CuAu-ordered InGaP2 in P-4m2, #115; GFN1-xTB (tight binding); conventional cell volume 96.26 Å³; number of formula units Z 1